{"compound": "MnMg3O4", "space_group": "No. 221", "system": "temperature: 300, grain: 20", "method": "Boltzmann equation in r2SCAN+U", "mean phonon Γ/ω at 300 K (r2SCAN+U BTE) [%]": 1.36, "wave-like tunneling fraction of the lattice thermal conductivity at 300 K from the Boltzmann transport equation with r2SCAN+U [%]": 2.21}